compound; symmetry; functional; result
fcc Ru; -; r²SCAN; "cell volume V (4 atoms) 54.42 Å³; volume per atom 13.61 Å³"
trigonal Ru4Ir; P-3m1; PET-OMat-S (machine-learned potential); cell volume V (10 atoms) 139.3 Å³
YRh2GeAs; I4mm; GGA-PBEsol; cell volume V (Z = 2) 170.0 Å³
lonsdaleite-type Sn; -; r²SCAN; "cell volume V 141.5 Å³; number of atoms in the cell 4"
tetragonal SrPd2P2; I4/mmm; r²SCAN; "cell volume V 176.5 Å³; number of atoms in the cell 10"
tetragonal Y4InSeS2; I-4m2; r²SCAN; cell volume V (Z = 2) 386.5 Å³
hexagonal WPb2; P6_222; EAM (force field); "cell volume V 233.5 Å³; number of atoms in the cell 9"
orthorhombic ZrCrSb; Pnma; HSE; cell volume V (Z = 4) 241.4 Å³
tetragonal Os4ZnAl6Si; P4mm; r²SCAN; "cell volume V 163.3 Å³; number of atoms in the cell 12"
β-GaS; -; HSE06+D3; "cell volume V 175.7 Å³; number of atoms in the cell 8; volume per atom 21.97 Å³"
tetragonal LuSr2VO6; P4/mmm; PET-MAD-S 1.6 (machine-learned potential); cell volume V (Z = 1) 131.2 Å³
trigonal HfZr2Se6; P-31m; PET-OMat-S+D3(BJ) (machine-learned potential); cell volume V (Z = 1) 219.1 Å³
In2Al2PAs3; P-4m2; HSE; "cell volume V 199.2 Å³; number of formula units Z 1; volume per atom 24.90 Å³"
cubic IrO2; Pa-3; r²SCAN; "cell volume V (Z = 4) 117.8 Å³; volume per atom 9.816 Å³"
GaAl2N3; Imm2; vdW-DF3-opt2; cell volume V (Z = 2) 131.1 Å³
tetragonal MgY3Ir2; P4/mmm; GGA-PBEsol; cell volume V (6 atoms) 131.2 Å³
orthorhombic NaLiH4N2; Fdd2; GGA-PBEsol; cell volume V (64 atoms) 585.4 Å³
PbSi31; I-43m; r²SCAN; cell volume V (64 atoms) 1320 Å³
cubic Ca3GeSe4; Pm-3m; PET-MAD-S 1.6 (machine-learned potential); "cell volume V (8 atoms) 204.1 Å³; volume per atom 25.51 Å³"
monoclinic FeSc2RuTe6; Pm; r2SCAN+rVV10; cell volume V (80 atoms) 2018 Å³
cubic YIr; Pm-3m; DFT-LDA; cell volume V (2 atoms) 37.86 Å³
Ga2AlPTe3; Cm; GGA-PBEsol; "cell volume V 379.1 Å³; number of formula units Z 2"
orthorhombic La2AuAg3; Pmm2; GGA-PBEsol; "cell volume V 140.2 Å³; number of atoms in the cell 6"
KDP-type NH6AsO4; -; BLYP; cell volume V (Z = 4) 501.6 Å³
orthorhombic Ni5Pt6Ge; Immm; r²SCAN; cell volume V (Z = 2) 321.1 Å³
delta-Ni2Al3; P-3m1; optPBE-vdW; "cell volume V (5 atoms) 69.83 Å³; volume per atom 13.97 Å³"
IrAu4Zn5; P4/mmm; r²SCAN; "cell volume V 151.8 Å³; number of atoms in the cell 10; volume per atom 15.18 Å³"
Mg5HgO6; C2/m; GGA-PBEsol; "cell volume V 247.0 Å³; number of formula units Z 2"
tetragonal RbCaCl3; P4/mbm; WC; cell volume V (Z = 2) 293.7 Å³
hexagonal AgCuGa2O4; P-6m2; DFT-LDA; cell volume V (Z = 1) 89.17 Å³
tetragonal OsIr2Al2Ge5; I4/mmm; r²SCAN; cell volume V (40 atoms) 662.8 Å³
hexagonal Ta2CoAl3; P6_3/mmc; PET-OMat-S (machine-learned potential); cell volume V (Z = 2) 176.9 Å³